{"formula": "Ti3Nb2Pd", "sg": "P4/mmm", "xc": "BEEF-vdW", "formation energy from the elements [eV atom⁻¹]": -0.17}
{"formula": "MnCo2", "sg": "I4/mmm", "xc": "DFT-r2SCAN", "formation energy from the elements [eV atom⁻¹]": -0.14}